Computed values

We ran DFT (r2SCAN) on Ca3Mg4 (space group P63/m, hexagonal) and found that its theoretical band gap is 0.00 eV.